First-principles data

triclinic C11H11N3O2 (P-1, triclinic) was studied in r2SCAN+rVV10 shifted to the HSE06 gap, where its calculated energy difference ΔE (absorption onset minus band gap) equals 0.13 eV, its absorption threshold for vertical transitions at α = 10 μm⁻¹ equals 2.22 eV, its direct-transition absorption coefficient α(589 nm) equals 2.7 per μm and its η_max of an ideal 0.5 μm thick solar cell (direct transitions only) equals 19.9 %.